Simulation summary

- orthorhombic chromium monoboride, +1.5% shear strain between [001] and [010]: CHGNet 0.3.0 (machine-learned potential) lowest zone-center optical phonon frequency (negative if imaginary) 138.9 1/cm
- Hf$_2$AgGa (#225): AM05 lowest zone-center optical phonon frequency (negative if imaginary) 110.4 1/cm
- AuAg$_4$ (#87): EAM (force field) lowest zone-center optical phonon frequency (negative if imaginary) 91.79 1/cm
- ZnCo2Ga (Fm-3m): DFT-r2SCAN lowest zone-center optical phonon frequency (negative if imaginary) 223.3 1/cm
- Ir$_2$Cu$_3$Al$_3$ (#156): DFT-PBEsol lowest zone-center optical phonon frequency (negative if imaginary) 47.16 1/cm
- ReAlB4 (P6/mmm): DFT-HSE06 lowest zone-center optical phonon frequency (negative if imaginary) -56.78 1/cm
- KInC$_2$O$_6$ (#148), +1.6% biaxial strain in the (0001) plane: r2SCAN+D3(BJ)-ATM lowest zone-center optical phonon frequency (negative if imaginary) 111.2 1/cm, direction-averaged optical dielectric constant 2.635, directionally averaged long-wavelength refractive index 1.623, linear birefringence (e-ray index minus o-ray index) -0.231
- AgCd$_2$GaSe$_4$ (#121): DFT-r2SCAN lowest zone-center optical phonon frequency (negative if imaginary) 33.04 1/cm, κ$_l$,avg (300 K) 2.062 W/m·K, basal-plane (⊥ c) lattice thermal conductivity at T = 300 K 2.055 W/m·K, c-axis component of the lattice thermal conductivity tensor at 300 K 2.076 W/m·K, mean κ$_{lat}$ of the monoisotopic crystal at T = 300 K 2.073 W/m·K
- TiPdAu (#107), -1.5% biaxial strain in the (110) plane, other dimensions held: DFT-HSE06 lowest zone-center optical phonon frequency (negative if imaginary) 140.1 1/cm
- Rh$_3$Ru (#221): HISS lowest zone-center optical phonon frequency (negative if imaginary) 184.1 1/cm
- SrCu2O4 (Pmna): DFT-PBEsol lowest zone-center optical phonon frequency (negative if imaginary) 64.80 1/cm
- K2InBiI6 (R-3): DFT-PBEsol lowest zone-center optical phonon frequency (negative if imaginary) 29.06 1/cm